DFT results

With the study of adsorption in HSE06+D4 (starting from r2SCAN's structures), we obtain for HfNiGa(11-21) (P-62m) a HSE06-D4 Ead of H of -1.29 eV.